DFT results

- B19 TiPt: MS2 m_spin(Ti) 0.00 Bohr magnetons